Calculated properties

1. Cu2GaScO4 [P-3m1, no. 164]: PBE cell volume 98.44 Å³, number of formula units Z 1, volume per atom 12.30 Å³